First-principles data

r2SCAN with HSE06 band edges gives Si on Ga's site in wolframite-type GaTaO4 (P2/c) a number of unpaired electrons (q = +1) of 0.00, a number of unpaired electrons (q = 0) of 1 and a number of unpaired electrons (q = -1) of 0.00.
r2SCAN+rVV10 predicts that gold aluminum telluride (AuAlTe₂) (Pccm, #49) has a B/G ratio of 1.75, a longitudinal elastic wave velocity (v_l) of 2.35 km s⁻¹, a transverse sound velocity of 1.34 km s⁻¹, a Debye-averaged speed of sound of 1.48 km s⁻¹, a Debye temperature of 141 K and a minimum lattice thermal conductivity κ_min of 0.28 W/m-K.
r²SCAN predicts that β-Li2TiO3 (C2/c) has an rms displacement of Li along the a axis at 298 K of 0.122 Å, a root mean square displacement (RMSD) of Li along the crystallographic b axis at 298 K of 0.128 Å, a √⟨u_c²⟩ of Li at 298 K of 0.117 Å, an rms displacement of Ti along the a axis at 298 K of 0.072 Å, a root mean square displacement (RMSD) of Ti along the crystallographic b axis at 298 K of 0.074 Å and a √⟨u_c²⟩ of Ti at 298 K of 0.091 Å.
r2SCAN+rVV10 gives Bi4InSe7 (P-3m1) a modulus of rigidity of 13.9 GPa, a Poisson's ratio σ of 0.31, a density of 7.34 g/cm³, a bulk modulus under hydrostatic loading of 32.3 GPa and a B/G ratio of 2.37.
r²SCAN predicts that Sr2MnPt2 (Immm) has a partial DOS of Sr 4d states at E_F per eV and Sr atom of 0.42, a partial DOS of Mn 3d states at E_F per eV and Mn atom of 0.35 and a partial DOS of Pt 5d states at E_F per eV and Pt atom of 0.13.
HSE predicts that C4H7NO5 (P212121) has a calculated band gap of 6.20 eV.
r2SCAN with HSE06 band edges gives Ta3Sn on H-terminated diamond(110) (remark: this method failed its lab check) a Schottky barrier to the conduction band of 4.86 eV and a Schottky barrier to the valence band of 0.43 eV.
r2SCAN+U predicts that Ac2ScVO6 (P21/c) has a mean Sc Bader volume of 7.9 Å3, a mean Ac Bader volume of 20.4 Å3, a mean V Bader volume of 7.7 Å3 and a mean O Bader volume of 12.7 Å3.
HSE gives cesium rubidium bismuth fluoride (Cs₂RbBiF₆) (Fm3̄m, #225) a calculated band gap of 6.10 eV.
r²SCAN gives intermetallic PtCu₂Zn (P4/mmm, #123) a zz component of the Cu electric-field-gradient tensor in its principal axis system of 4.15 ×10²¹ V/m², a η_Q(Cu) of 0.51, a Cu NQCC (absolute value) of 22.1 MHz, a highest nuclear quadrupole resonance frequency of copper of 11.5 MHz, a zz component of the Zn electric-field-gradient tensor in its principal axis system of 4.32 ×10²¹ V/m² and a η_Q(Zn) of 0.00.
r²SCAN gives Mn₂CoPo₃ (P6₃/mmc, #194) a formation energy of -0.09 eV per atom.
GGA-PBEsol gives rubidium sodium magnesium selenide (RbNaMgSe₂) (I4̄m2, #119) a calculated band gap of 1.89 eV.